Simulation summary

crystal  symmetry  case  functional  result
HfZn  Pm-3m  -  r²SCAN  real relative permittivity (n² − k²) at 633 nm 5.7; imaginary part of the relative permittivity at 633 nm 27
hexagonal ZnTe  P6<sub>3</sub>mc, no. 186  Al substitutional on Zn (Al<sub>Zn</sub>)  HSE  (+/−) charge transition level above the VBM 2.12 eV; (+/−) charge transition level below the CBM 0.23 eV
intermetallic SrZn<sub>2</sub>  Imma, no. 74  (1 1 0) surface plane, terminated by half a plane of Sr, with Zn beneath  r²SCAN  work function Φ 2.88 eV
Ru3Si  P4/mmm  -  r²SCAN  reflectance at a wavelength of 450 nm 63 %; reflectance at a wavelength of 550 nm 56 %; reflectance at a wavelength of 633 nm 66 %; reflectance at a wavelength of 650 nm 67 %
YNiP (yttrium nickel phosphide)  P6<sub>3</sub>/mmc, no. 194  -  r²SCAN  a-axis resistivity at 300 K 24 uOhm cm; resistivity ρ<sub>c</sub> at T = 300 K 40 uOhm cm
Lu<sub>3</sub>ScO<sub>6</sub> (lutetium scandium oxide)  R-3, no. 148  -  r²SCAN  percentage change in lattice constant a for a volume change of 1% 0.31; axial strain ε<sub>c</sub> (%) at a volume strain of 1% 0.38
MnFe<sub>5</sub>CoGe (manganese iron cobalt germanide)  P2/m, no. 10  +3% biaxial strain parallel to (100), zero out-of-plane strain  r²SCAN  mean nearest-neighbour distance 2.463 Å; distance from manganese to the closest atom in its first coordination shell 2.458 Å; longest center-to-vertex distance in the Mn coordination polyhedron 2.991 Å
La2O2Se  P63/mmc  at 300 K  r²SCAN  κ<sub>lat</sub> 8.8 W/m·K; lattice thermal conductivity without isotope scattering 9.0 W/m·K; lattice thermal conductivity κ<sub>L</sub> for 100 nm grains 5.6 W/m·K; phononic thermal diffusivity 5.0 mm²/s; isochoric heat capacity Cv 1.78 MJ/(m³ K); heat-capacity-weighted anharmonic phonon linewidth as a percentage of frequency 1.7
AuCd-type PtNb  -  -  r²SCAN  single-axis rms displacement u<sub>rms</sub> (Nb, 298 K) 0.061 Å; single-axis rms displacement u<sub>rms</sub> (Pt, 298 K) 0.058 Å
Sr4Pt3Zn  Pmm2  -  r²SCAN  intraband plasma frequency 3.27 eV; square root of the mean-square Fermi velocity 5.10 ×10⁵ m/s; ρλ 26.9 ×10⁻¹⁶ Ω m²; smallest principal plasma frequency 1.93 eV; ω<sub>p</sub>,max 4.25 eV; product of resistivity and electron mean free path along the most favourable axis 16.6 ×10⁻¹⁶ Ω m²
LaPtI  P-3m1  -  r2SCAN+rVV10 shifted to the HSE06 gap  computed offset of the absorption onset above the band gap 0.15 eV; direct absorption onset at α = 10 μm⁻¹ 1.58 eV; linear absorption coefficient (direct transitions, 589 nm) 50 per μm; limiting efficiency of a 0.5-micrometre-thick solar cell based on the direct absorption spectrum 27.8 %
Fe<sub>10</sub>O<sub>11</sub> (iron oxide)  P-1, no. 2  (0 1 0) surface plane, O-terminated, with Fe and O beneath  r2SCAN+U  m<sub>loc</sub> of the uppermost Fe sites 3.26 μ_B
intermetallic YPt<sub>2</sub>Ga  P6<sub>3</sub>/mmc, no. 194  -  r²SCAN  computed band gap 0.00 eV
YCu<sub>2</sub>F<sub>6</sub> (yttrium copper fluoride)  C2/m, no. 12  -  HSE  computed band gap 0.00 eV
Sc<sub>3</sub>ZnC (scandium zinc carbide)  Imma, no. 74  -  r²SCAN  real relative permittivity (n² − k²) at 633 nm 8.5; imaginary part of the relative permittivity at 633 nm 13
intermetallic Sr<sub>2</sub>PtZn  R3m, no. 160  -  PET-OMat-S (machine-learned potential)  VRH shear modulus G 15.48 GPa; VRH Young's modulus 40.37 GPa; elastic modulus C<sub>11</sub> 62.55 GPa; elastic modulus C<sub>12</sub> 32.58 GPa; elastic modulus C<sub>13</sub> 14.05 GPa; elastic modulus C<sub>33</sub> 64.49 GPa